Simulation summary

DFT-r2SCAN gives ordered In0.5Al0.5F3 (R-3, rhombohedral) a computed derivative of the smallest direct gap with respect to ln V of -1.93 eV and a bulk modulus B of 25.0 GPa.